First-principles data

Crystal; Symmetry; System; Functional; Remark; Result
Tl₂PdBr₆; Fm3̄m; -; BLYP; -; lowest Γ-point phonon frequency excluding acoustic modes (imaginary reported as negative) -26.80 cm⁻¹
L12 Al₃Ti; -; -; SevenNet-l3i5 (machine-learned potential); -; lowest Γ-point phonon frequency excluding acoustic modes (imaginary reported as negative) 219.2 cm⁻¹
Mg₄RbP₂As; P4/mmm; uniaxial strain ∥ [100]: +3.6%, transverse dimensions constant; PET-OMat-S+D3(BJ) (machine-learned potential); -; lowest Γ-point phonon frequency excluding acoustic modes (imaginary reported as negative) 39.45 cm⁻¹
ScLu₂Li₃Se₆; P3̄1m; -; GGA-PBEsol; -; "lowest Γ-point phonon frequency excluding acoustic modes (imaginary reported as negative) 73.04 cm⁻¹; mean clamped-ion dielectric constant 8.014; mean long-wavelength refractive index 2.831; extraordinary minus ordinary refractive index -0.359"
SnTiS₃Se; Pm; -; r2SCAN+D3(BJ); -; lowest Γ-point phonon frequency excluding acoustic modes (imaginary reported as negative) -78.87 cm⁻¹
CuCsC₂; P4₂/mmc; uniaxial strain ∥ [110]: +1.5%, transverse dimensions constant; GGA-PBEsol; -; "lowest Γ-point phonon frequency excluding acoustic modes (imaginary reported as negative) 28.49 cm⁻¹; mean clamped-ion dielectric constant 3.713; mean long-wavelength refractive index 1.927"
Au₃Pt₂Fe₄; Imm2; -; EAM (force field); -; lowest Γ-point phonon frequency excluding acoustic modes (imaginary reported as negative) 62.23 cm⁻¹
Pt₂SiGe₃; P3m1; keeping the Sn₂SiGe₃ lattice; optB88-vdW; doubtful: a control may not isolate what it is meant to, or may not be quite as described; lowest Γ-point phonon frequency excluding acoustic modes (imaginary reported as negative) 31.05 cm⁻¹
Be₅SSe₄; R3m; -; GGA-PBEsol; -; "lowest Γ-point phonon frequency excluding acoustic modes (imaginary reported as negative) 66.63 cm⁻¹; mean clamped-ion dielectric constant 5.979; mean long-wavelength refractive index 2.445; extraordinary minus ordinary refractive index -0.005"
PbLi₈; I4/mmm; -; GGA-PBEsol; -; lowest Γ-point phonon frequency excluding acoustic modes (imaginary reported as negative) 109.8 cm⁻¹
Cu₄AuZr; F4̄3m; +1.6% biaxial strain parallel to (111), zero out-of-plane strain; r²SCAN; -; lowest Γ-point phonon frequency excluding acoustic modes (imaginary reported as negative) 95.06 cm⁻¹
BaClBr; Pnma; -; GGA-PBEsol; -; "lowest Γ-point phonon frequency excluding acoustic modes (imaginary reported as negative) 18.43 cm⁻¹; mean clamped-ion dielectric constant 3.415; mean long-wavelength refractive index 1.848"
L12 Pd3Au; Pm-3m; -; GGA-PBEsol; -; lowest Γ-point phonon frequency excluding acoustic modes (imaginary reported as negative) 129.2 cm⁻¹
CuScSi; P6₃/mmc; -; r²SCAN; doubtful; lowest Γ-point phonon frequency excluding acoustic modes (imaginary reported as negative) -149.5 cm⁻¹
NiAuS₂; R3̄m; -; r²SCAN; -; lowest Γ-point phonon frequency excluding acoustic modes (imaginary reported as negative) 85.53 cm⁻¹
Au₂IrZn₃; P4/mmm; -; r²SCAN; -; lowest Γ-point phonon frequency excluding acoustic modes (imaginary reported as negative) 47.95 cm⁻¹
Sn₂Sc; Cmcm; -; HSEsol; -; lowest Γ-point phonon frequency excluding acoustic modes (imaginary reported as negative) 62.10 cm⁻¹
LuYLi₆As₄; C2/m; -; r²SCAN; -; lowest Γ-point phonon frequency excluding acoustic modes (imaginary reported as negative) 84.84 cm⁻¹
Au₂MgBa; R3̄m; -; HSE03; -; lowest Γ-point phonon frequency excluding acoustic modes (imaginary reported as negative) 64.17 cm⁻¹
Rh₆La₂BC; Fm3̄m; keeping the Sm₂Rh₆BC lattice; r²SCAN; -; lowest Γ-point phonon frequency excluding acoustic modes (imaginary reported as negative) 79.07 cm⁻¹
HgNa₂SiS₂Se₂; Fmm2; -; PET-OMAD-S (machine-learned potential); -; lowest Γ-point phonon frequency excluding acoustic modes (imaginary reported as negative) 29.64 cm⁻¹
HgCaI₂; R3̄m; -; GGA-PBEsol; -; "lowest Γ-point phonon frequency excluding acoustic modes (imaginary reported as negative) 19.08 cm⁻¹; mean clamped-ion dielectric constant 4.180; mean long-wavelength refractive index 2.044; extraordinary minus ordinary refractive index 0.044"
rock-salt InAs; -; uniaxial strain ε = -1.5% along [110]; HSE; -; lowest Γ-point phonon frequency excluding acoustic modes (imaginary reported as negative) 105.9 cm⁻¹
Hg4LaCd; P4/mmm; -; PET-OMAD-S (machine-learned potential); -; lowest Γ-point phonon frequency excluding acoustic modes (imaginary reported as negative) 30.42 cm⁻¹